Computed values

[r²SCAN+U+rVV10] triclinic CrHP2O7·7H2O (space group P-1): energy above the hull (EAH) = 0.0 meV atom⁻¹, ρ = 2.15 g/cm³